Calculated properties

formula & space group & theory & result \\
\hline
Ta3SiGe4 & P-43m & DFT (r2SCAN) & unit cell volume (Z = 1) 193.0 Å³; volume per atom 24.13 Å³ \\
NiTiB & Cmcm & DFT (r2SCAN) & unit cell volume (Z = 4) 124.7 Å³ \\